Within hybrid DFT (HSE06), GeSi₄ (I4₁/amd) is found to have a unit-cell volume (20 atoms) of 412.1 Å³ and a volume per atom of 20.60 Å³.
PrCoC₂ (praseodymium cobalt carbide) (Cc) was studied in DFT (r2SCAN), where its unit-cell volume (Z = 4) equals 210.4 Å³ and its volume per atom equals 13.15 Å³.
Cs₅RbCl₆ (cesium rubidium chloride) (P3̄m1) was studied in DFT (PBEsol), where its unit-cell volume equals 479.7 Å³ and its number of atoms in the cell equals 12.
TaNbCo₄Al₆ intermetallic (I4/mmm) was studied in DFT (r2SCAN), where its unit-cell volume equals 311.8 Å³ and its number of atoms in the cell equals 24.
MgSbS₂I (C2/m) was studied in vdW-DF, where its unit-cell volume (20 atoms) equals 558.0 Å³.
Eu2P3N7 (P-421m) was studied in DFT (r2SCAN), where its unit-cell volume equals 283.7 Å³ and its number of formula units Z equals 2.
Within DFT (r2SCAN), NaHf₂N₃ (sodium hafnium nitride) (P3̄m1) is found to have a unit-cell volume of 75.54 Å³ and a number of atoms in the cell of 6.
Within DFT (r2SCAN), LiPdAu₂O₄ (lithium palladium gold oxide) (P4₂/mmc) is found to have a unit-cell volume of 195.4 Å³, a number of formula units Z of 2 and a volume per atom of 12.21 Å³.